First-principles data

## orthorhombic Co₃CrV₂ (space group Cmmm, no. 65)
r2SCAN with spin–orbit coupling results
V orbital magnetic moment (spin quantization axis along c): -0.003 μB
V orbital magnetic moment (spin quantization axis along a): 0.002 μB

## tetragonal AlVRh₂ (space group I4/mmm, no. 139)
r2SCAN with spin–orbit coupling results
V orbital magnetic moment (spin quantization axis along a): 0.002 μB

## KMnVS3 (space group Cmcm)
r2SCAN with spin–orbit coupling results
orbital moment per V atom for M ∥ [0.05 1 −0.01]: -0.024 μB

## Co2MnTe6 (space group C2/m)
r2SCAN with spin–orbit coupling results
m_orb(Co) for M ∥ b: 0.014 μB
m_orb(Mn) for M ∥ b: 0.052 μB

## YFePd6 (space group P4/mmm)
r2SCAN with spin–orbit coupling results
Fe orbital magnetic moment (spin quantization axis along a): 0.050 μB

## cubic Co₂HfSc (space group Fm3̄m, no. 225)
r2SCAN with spin–orbit coupling results
Sc orbital magnetic moment (spin quantization axis along a): -0.016 μB
Hf orbital magnetic moment (spin quantization axis along a): -0.006 μB
Co orbital magnetic moment (spin quantization axis along a): 0.047 μB

## orthorhombic CuCoSc (space group Imma, no. 74)
r2SCAN with spin–orbit coupling results
Sc orbital magnetic moment (spin quantization axis along a): -0.002 μB
Co orbital magnetic moment (spin quantization axis along a): 0.067 μB
Co orbital magnetic moment (spin quantization axis along c): 0.058 μB

## tetragonal Au₂PdFe (space group P4/mmm, no. 123)
r2SCAN with spin–orbit coupling results
Au orbital magnetic moment (spin quantization axis along c): 0.023 μB
Au orbital magnetic moment (spin quantization axis along [110]): 0.034 μB

## tetragonal CoSrLi₂O₄ (space group I4̄2m, no. 121)
r2SCAN with spin–orbit coupling results
O orbital magnetic moment (spin quantization axis along c): 0.002 μB
O orbital magnetic moment (spin quantization axis along a): 0.002 μB

## tetragonal Fe₅V₄Ta (space group P4/mmm, no. 123)
r2SCAN with spin–orbit coupling results
Ta orbital magnetic moment (spin quantization axis along c): -0.004 μB

## hexagonal MnSr₃N₃ (space group P6₃/m, no. 176)
r2SCAN with spin–orbit coupling results
Mn orbital magnetic moment (spin quantization axis along c): -0.021 μB

## rhombohedral VNaRb₂F₆ (space group R3̄m, no. 166)
r2SCAN with spin–orbit coupling results
V orbital magnetic moment (spin quantization axis along c): -0.025 μB
V orbital magnetic moment (spin quantization axis along a): -0.039 μB